First-principles data

vdW-DF3-opt2 gives RuSe2 (Pa-3) an E_form of -0.45 eV atom⁻¹. Measurements on it find a formation enthalpy of -170.55 kJ/mol.

DFT (r2SCAN) predicts that BaCu3 (R-3m) has an E_form of -0.03 eV atom⁻¹.

hybrid DFT (HSE06) gives LiIn5S8 (F-43m) an E_form of -0.80 eV atom⁻¹.

DFT (r2SCAN) predicts that Th2N2Te (I4/mmm) has an E_form of -2.08 eV atom⁻¹.